At the PBEsol level, In2CaSe4 (I422) shows a θD from the mean sound velocity of 193.3 K. According to HSE06, TaLaN2 (Pnma) has a theoretical fundamental gap including spin–orbit effects of 0.00 eV. According to r2SCAN+rVV10, the (001) surface of VScSi (Pmmn) has a surface energy per unit area of 1.31 J m-2. According to r2SCAN+rVV10, amorphous Ti88Ta12 oxide (remark: a learned potential made the glass) has a mass density of 4.55 g/cm^3. According to HSE06, the V_As–Si_Al pair in zinc-blende aluminum arsenide (remark: Si_Al–v_As can rearrange into a lower defect) has an E_bind (Si_Al[+] + V_As[+] ⇌ (Si_Al-V_As)[2+], energy cost of separating the pair) of -0.09 eV, an E_bind (Si_Al[+] + V_As[-] ⇌ (Si_Al-V_As)[0], energy cost of separating the pair) of 0.68 eV and an E_bind (Si_Al[+] + V_As[-] + e⁻ ⇌ (Si_Al-V_As)[-], energy cost of separating the pair) of 1.19 eV. At the HSE06 level, CsCl-type RuTi shows a density of states N(E) averaged over approximately EF ± 0.2 eV of 0.156 states/eV per atom and a mean carrier speed at the Fermi energy of 8.871 10⁵ m/s. At the r2SCAN level, Nb12AuAl3 (Pmmm) shows a cell volume per atom of 17.5 A^3/atom. According to HSE06, the neutral point defect V_O (next to 2 Ge and 1 Pd) in a sheet of Pd2GeO6 (supercell size: 27 atoms) has a vertical height h between the lowest and highest atoms of 2.104 angstrom, a mean outward relaxation of the nearest neighbours around the defect of 0.079 angstrom and a largest host-atom relaxation distance of 0.274 angstrom. At the r2SCAN with HSE06 band edges level, the point defect H_i in Al2CuAgO4 (P-6m2) shows a dFC (hole capture, initial charge state 0) of 0.32 eV, an average phonon energy for hole capture in charge state 0 of 87 meV and a lower-bound estimate of the Huang–Rhys parameter S for hole trapping in charge state 0 of 3.7. At the HSE06 level, Mg2KRbSb2 (P4mm) shows a theoretical Eg of 1.76 eV. At the HSE06 level, NpCoSr2O6 (P2_1/c) shows a theoretical min. direct gap of 3.36 eV. At the r2SCAN level, a random alloy of CuInxB1−xSe2 (x = 0.125) (I-42d) shows an E_f of -0.20 eV atom⁻¹.